Formula, Space group, Case, expt., Theory, Remark, Result
YAl3N4, No. 8, "manganese substitutional on yttrium, in the growth that favours it most", -, r2SCAN with HSE06 band edges, "Its formation energy is below zero at every Fermi level, so either the crystal takes up this defect in bulk, or a competing phase that would limit it isn't listed", ΔEf(q = +3) with the Fermi energy at the VBM -3.23 eV; ΔEf(q = +2) with the Fermi energy at the VBM -4.01 eV; ΔEf(q = +1) with the Fermi energy at the VBM -2.91 eV
Zr3Ir2PdIn2Al, No. 38, -, -, r²SCAN, -, ρ × λ (worst axis) 98.6 ×10⁻¹⁶ Ω m²
ordered CdSe0.75S0.25, No. 31, -, -, r²SCAN, -, magnetization M 0.00 Bohr magnetons per atom
SrAgAl3, No. 63, -, -, r²SCAN, -, Re(ε) at 633 nm -4.8; imaginary part of the dielectric function at 633 nm 19
CoIrAsO6, No. 163, -, -, r2SCAN+U, -, average Co Bader charge 1.51 e; average Ir Bader charge 2.03 e; average As Bader charge 2.80 e; average O Bader charge -1.06 e
In2Ga3As2Sb3, Imm2, "(100) surface, 4.3 Å film", -, r2SCAN+D4+SOC, doubtful: it includes the strain energy of another functional's geometry, γ_surf 0.53 J m⁻²
Sr3Ca3TiS8, No. 166, -, -, r2SCAN+rVV10, -, S c-axis RMS displacement at 298 K 0.089 Å; root-mean-square displacement of sulfur perpendicular to the c axis at 298 K 0.090 Å
Lu2O2(O2), No. 12, -, -, r²SCAN, -, volumetric mass density 9.47 g cm⁻³; signed distance to the hull of all other phases (positive above) 25 meV per atom; cohesive energy per atom 6.53 eV per atom
DyBi2O4Cl, P4/mmm, electrons, -, r2SCAN + spin-orbit coupling, -, maximum PF/τ at 300 K 2.4 ×10¹⁰ W/(m K² s); maximum PF/τ at 600 K 6.6 ×10¹⁰ W/(m K² s); maximum PF/τ at 900 K 12 ×10¹⁰ W/(m K² s)
Sr2WAgO6, C2/m, +2.4% uniaxial strain along [001], -, PET-MAD-S 1.6 (machine-learned potential), -, volume per atom 13.7 Å3/atom
K2PtCl6-type rubidium hexachlorozirconate, -, -, -, r2SCAN+rVV10, -, formation enthalpy -2.35 eV per atom
silicon nitride (Si3N4), No. 10, -, Si3N4 (amorphous): band gap 5.0 eV (298 K), HSE06, -, calculated band gap 5.03 eV
wolframite-type scandium tantalate, -, N-for-O substitution (N_{O}), -, "the study of a defect (r2SCAN, along one configuration coordinate)", -, FWHM of the defect emission band at 300 K 0.70 eV; Huang–Rhys parameter S of the defect center 22.0
indium monosulfide (InS), No. 187, n-type carriers, -, r2SCAN + spin-orbit coupling, -, highest power factor normalised by the relaxation time at 600 K with a Seebeck coefficient of magnitude no less than 100 microvolts per K 4.6 ×10¹⁰ W/(m K² s)
Ga8Bi3Sb5, Pm, -, -, r2SCAN+rVV10, -, modulus of elasticity in shear 31 GPa; E 77 GPa
Bi2PdZrO6, No. 5, Pd on the Bi site (Pd_{Bi}), -, r2SCAN with HSE06 band edges, -, ZPL position for electron capture by a center of charge -1 1.61 eV; E_rel (e⁻ capture at q = -1) 1.20 eV; average vibrational quantum for electron capture by a centre of charge -1 30 meV; lower bound on the HR factor for electron capture at charge -1 39.6; classical electron capture barrier for charge state -1 0.03 eV